{"formula": "Li8 O1 S3", "sg": "#221", "xc": "DFT (LDA)", "remark": "doubtful: the cell and its end members may not have kept one structure", "energy of mixing from Li2O and Li2S in the Fm-3m structure [meV/atom]": 87.08}
{"formula": "Li8 O3 S1", "sg": "#221", "xc": "PET-OMAD-S (machine-learned potential)", "remark": "doubtful: the cell and its end members may not have kept one structure", "energy of mixing from Li2O and Li2S in the Fm-3m structure [meV/atom]": 107.2}